Computed values

Task: estimate the r2SCAN result for Zn on amorphous Al2O3 (remark: a learned potential made the glass).
Answer: work function of the parted electrode 4.15 eV and unrelaxed work of separation 0.793 J/m²